Computed values

- ZnPdO2 (P4_2/mmc): r2SCAN, quasi-harmonic to first order mean Grüneisen parameter at 300 K by r2SCAN 0.66, thermal pressure coefficient at 300 K by r2SCAN 1.75 MPa/K